r2SCAN+rVV10 predicts that intermetallic ZnAl2 (P4/nmm, #129) has a volume of the conventional unit cell of 92.04 Å³, a number of atoms in the cell of 6 and a volume per atom of 15.34 Å³. HSE06 gives InSI (indium thioiodide) (P2_1/c, #14) a volume of the conventional unit cell of 461.2 Å³, a number of atoms in the cell of 12 and a volume per atom of 38.43 Å³. BEEF-vdW predicts that 2H-indium monoarsenide has a volume of the conventional unit cell (4 atoms) of 121.0 Å³ and a volume per atom of 30.26 Å³. MS1 predicts that Al4N3P (P3m1, #156) has a volume of the conventional unit cell (8 atoms) of 100.4 Å³. PET-OMat-S (machine-learned potential) gives Ni2GaSb (Pmn21) a volume of the conventional unit cell of 123.5 Å³ and a number of formula units Z of 2. PET-MAD-S 1.6+D3(BJ) (machine-learned potential) gives NaHCl2 (Pnnm, #58) a volume of the conventional unit cell (8 atoms) of 161.2 Å³. r²SCAN gives the magnesium molybdenum nitride Mg3MoN4 (Pmn2_1, #31) a volume of the conventional unit cell (16 atoms) of 204.5 Å³. PBEsol predicts that intermetallic HfTi3Sn2 (P-3m1, #164) has a volume of the conventional unit cell (12 atoms) of 223.5 Å³. r2SCAN+rVV10 predicts that CrTe3 (chromium tritelluride) (P2_1/c, #14) has a volume of the conventional unit cell of 934.1 Å³ and a number of atoms in the cell of 32. SevenNet-l3i5 (machine-learned potential) gives the silver aluminum gallium oxide Ag4Al3GaO8 (R-3m, #166) a volume of the conventional unit cell (hexagonal axes) of 560.7 Å³ and a number of formula units Z of 3. PBE predicts that GeSnO4 (F-43m, #216) has a volume of the conventional unit cell of 602.7 Å³, a number of atoms in the cell of 24 and a volume per atom of 25.11 Å³. SevenNet-0 (machine-learned potential) predicts that Au5AgSn6 (P-3m1) has a volume of the conventional unit cell (12 atoms) of 287.1 Å³ and a volume per atom of 23.93 Å³.